ordered GeSe<sub>0.875</sub>S<sub>0.125</sub> (P-1), V<sub>Se</sub>, 2i site at (0.39, 0.41, 0.65) by r2SCAN+rVV10 with HSE06 band edges (remark: further charges may be stable) -> transition level ε(+2/0) measured from the VBM 0.40 eV, transition level ε(+2/0) measured down from the CBM 1.01 eV